DFT results

Compound	Symmetry	Theory	Total magnetic moment [μB per formula unit]
Co2O6PdRh	#146	GGA-PBEsol	0.95
Au2CoTe5	#15	r²SCAN+rVV10	0.00